Computed values

r2SCAN predicts that Ag3VS4 (#121) has a magnetic moment per atom of 0.00 Bohr magnetons per atom.
r2SCAN gives Cs2HgMnCl6 (#166) a magnetic moment per atom of 0.00 Bohr magnetons per atom.
r2SCAN predicts that chalcostibite copper antimony disulfide has a magnetic moment per atom of 0.00 Bohr magnetons per atom.
r2SCAN gives K5GdO4 (#59) (remark: the magnetic order is undecided) a magnetic moment per atom of 0.70 Bohr magnetons per atom.
r2SCAN predicts that Nb4CoBe (#5) has a magnetic moment per atom of 0.00 Bohr magnetons per atom.
r2SCAN+D4 predicts that NBrO3 (#5) has a magnetic moment per atom of 0.00 Bohr magnetons per atom.
r2SCAN+U gives Ba2CoTiO6 (P-3m1) a magnetic moment per atom of 0.00 Bohr magnetons per atom.
r2SCAN+U gives Zn4FeScO7 (#160) a magnetic moment per atom of 0.00 Bohr magnetons per atom.